First-principles data

crystal & symmetry & system & method & remark & result \\
\hline
GdPtAl & Pnma & - & r²SCAN & - & field gradient Vzz (Gd) 11.4 ×10²¹ V/m²; field gradient's asymmetry (Gd) 0.07; quadrupole coupling size (Gd) 350 MHz; highest NQR line (Gd) 175 MHz; field gradient Vzz (Al) -1.08 ×10²¹ V/m²; field gradient's asymmetry (Al) 0.46 \\
orthorhombic Hf₂LiO₄F(001) & No. 63 & - & r²SCAN & - & surface ionization energy 6.9 eV \\
hexagonal V₃AsTe₃(21-31) & No. 176 & V-terminated, with Te beneath, from the bulk band edges & HSE & - & surface ionization energy 5.0 eV \\
rhombohedral Pt₂CsS₃ & No. 166 & - & r2SCAN+rVV10 & - & energy of formation -0.8 eV/atom \\
TaTi3Si2Ge2 & Pm & - & SevenNet-0 (machine-learned potential) & - & volume 16 Å³/atom \\
hexagonal Al₂Ag₃Ca & No. 191 & - & r²SCAN & - & states at the Fermi level 0.35 per eV per atom \\
K2NiF4-type VSr₂O₄ & - & (100)-plane biaxial strain: -1.5%, cell clamped out of plane & HSE & - & net moment 0.1 μB/atom \\
trigonal Pt₂TlSe₃(0001) & No. 164 & - & r²SCAN & - & surface energy 0.1 J/m2 \\
Ho2CdGe2 & P4/mbm & - & r²SCAN & - & unscreened plasma energy of free electrons 3.04 eV; least unscreened plasma energy over polarisations 2.80 eV; lowest plasmon 14.92 eV; sunlight absorbed by an opaque piece 51 %; daylight through a 10 nm film 22 %; width of hyperbolic range 0.00 eV \\
orthorhombic IrNi₅Sc₆ & No. 65 & - & r²SCAN & - & electrons per atom (filled shells, Sc 3d) 1.9; band centre from the Fermi level (filled shells, Sc 3d) -2.35 eV; electrons per atom (filled shells, Ni 3d) 8.9; band centre from the Fermi level (filled shells, Ni 3d) -2.06 eV; electrons per atom (filled shells, Ir 5d) 8.1; band centre from the Fermi level (filled shells, Ir 5d) -3.18 eV \\
HgC4N2H4Br2 & Imma & - & r2SCAN+rVV10 & - & bulk modulus 17 GPa \\
trigonal Li₄P₂S₆ & No. 164 & - & r²SCAN & - & mean phonon frequency (Li) 245 cm-1; mean phonon frequency (P) 413 cm-1; mean phonon frequency (S) 240 cm-1 \\
tetragonal ordered Cd₀.₂₅Hg₀.₅Zn₀.₂₅Te & No. 115 & biaxial ε_∥ = +1%, (110) plane & HSE & - & lowest optical phonon at the zone centre (negative if imaginary) 25.11 cm⁻¹ \\
orthorhombic AuSn₄(010)/tetragonal BaTiO₃(100) interface & - & - & r2SCAN+rVV10 & this method failed a lab check: work of separation & work of separation 0.656 J/m² \\
tetragonal Cd₅FeY & No. 123 & biaxial ε_∥ = +1.6%, (110) plane & PBEsol+DMFT & not the ground state & largest lasting moment of a d shell in the paramagnet 2.191 μB; largest instantaneous moment of a d shell 2.408 μB \\
monoclinic LiV₂P₃O₁₂ & - & - & r2SCAN+U & - & electron density of states mass 6.4 m_e; effective density of conduction states at 300 K 4.1e+20 per cm³; distance to the next conduction band of its spin 0.00 eV; distance to the conduction bottom of the other spin 0.85 eV; hole mass 33 m_e; hole density of states mass 11 m_e \\
triclinic CuRu₂P₄O₁₄ & No. 2 & - & r²SCAN & - & shear modulus 42.8 GPa; Young's modulus 108 GPa; Poisson ratio 0.27; density 4.02 g/cm³; hydrostatic bulk modulus 63.7 GPa; universal anisotropy index 3.0 \\
tetragonal Pd₂BaAs₂ & No. 139 & - & r²SCAN & - & volume 21 Å³/atom \\
tetragonal TaTiSr₂O₆ & No. 123 & - & r2SCAN+U & - & states at the Fermi level per eV per atom of its element (Sr 4d) 0.019; states at the Fermi level per eV per atom of its element (Ti 3d) 0.78; states at the Fermi level per eV per atom of its element (Ta 5d) 0.36; states at the Fermi level per eV per atom of its element (O 2p) 0.021 \\
HfPb2SiO8 & I-4m2 & - & GGA-PBEsol & - & hole mass (harmonic mean over directions) 3.831 m_e; elastic constant C11 242.5 GPa; elastic constant C12 69.70 GPa; elastic constant C13 110.4 GPa; elastic constant C33 357.2 GPa \\
trigonal ScCsGeBr₆ & No. 149 & - & r2SCAN+D3(BJ) & - & volume 38 Å³/atom \\
rhombohedral SrCo₂As₂O₈ & No. 148 & - & r2SCAN+U & - & mean Bader charge (Sr) 1.71 e; mean Bader charge (Co) 1.45 e; mean Bader charge (As) 2.76 e; mean Bader charge (O) -1.27 e \\
hexagonal AuYSi & No. 189 & - & HSE & - & density of states within about 0.2 eV of the Fermi level 0.130 states/eV per atom \\
tetragonal Y₂O₂Te & No. 139 & (110)-plane biaxial strain: +2%, cell clamped out of plane & HSE06+BSE & - & binding energy of the lowest direct exciton 0.312 eV; energy of the lowest bright exciton 2.536 eV \\